r2SCAN predicts that nickel titanium nitride (NiTi₃N₄) in Pm3̄m has a conventional cell volume (Z = 1) of 74.40 Å³ and a volume per atom of 9.300 Å³.
r2SCAN predicts that PbSnSi₄C₅Ge in Cm has a conventional cell volume (Z = 2) of 332.1 Å³.
r2SCAN+rVV10 predicts that chromium hafnium titanium oxide (CrHfTiO₇) in P3̄ has a conventional cell volume of 254.6 Å³ and a number of atoms in the cell of 20.
MACE-MPA-0 (machine-learned potential) predicts that intermetallic Zr₂IrZn in P2₁/m has a conventional cell volume (Z = 2) of 151.7 Å³.
r2SCAN gives barium ruthenium silver phosphide (BaRuAgP) in P4/nmm a conventional cell volume of 187.7 Å³ and a number of formula units Z of 2.
PBEsol predicts that lanthanum indium scandium oxide (LaIn₂ScO₆) in P1 has a conventional cell volume (Z = 2) of 276.7 Å³.
r2SCAN gives intermetallic CoRu₄Al₅ in P4/mmm a conventional cell volume (10 atoms) of 129.4 Å³ and a volume per atom of 12.94 Å³.
HSE06 gives Rb₂FrSbTe₄ in I4̄2m a conventional cell volume of 757.7 Å³ and a number of atoms in the cell of 16.
r2SCAN+rVV10 gives FeBrF in Cmmm a conventional cell volume (Z = 4) of 206.2 Å³ and a volume per atom of 17.18 Å³.
PBEsol predicts that yttrium palladium oxide (YPdO₂) in R3̄m has a conventional cell volume (hexagonal axes, 12 atoms) of 185.4 Å³.
PBE predicts that InKPo₂ in I4/mcm has a conventional cell volume (16 atoms) of 616.3 Å³ and a volume per atom of 38.52 Å³.
r2SCAN predicts that Ti3Ir2NiIn2Si in Amm2 has a conventional cell volume (18 atoms) of 281.3 Å³.
vdW-DF3-opt1 predicts that CdCaTe2 in P4/mmm has a conventional cell volume of 117.7 Å³ and a number of formula units Z of 1.
PBE predicts that TiZrPbSrO₆ in Pmm2 has a conventional cell volume (10 atoms) of 139.0 Å³.
r2SCAN gives TcTa₄Y₁₀LaO₂₈ in P2 a conventional cell volume (Z = 1) of 587.4 Å³.
GFN1-xTB (tight binding) predicts that tin germanide (SnGe₃) in Cmcm has a conventional cell volume of 418.7 Å³, a number of atoms in the cell of 16 and a volume per atom of 26.17 Å³.